First-principles data

Calculations on IrSiP [Pmn2_1, #31] (under biaxial strain of +0.75% in the (010) plane) with r²SCAN yield a distance from Si to its farthest first-shell neighbor of 2.465 angstrom and an ε⊥ (normal to the (010) plane) of -0.480 %. Calculations on ordered Si2.5Ge1.5C [Cm, #8] (under an applied pressure of 12 GPa) with r²SCAN yield a distance from Si to its farthest first-shell neighbor of 2.291 angstrom and a volume strain εV of -8.563 %.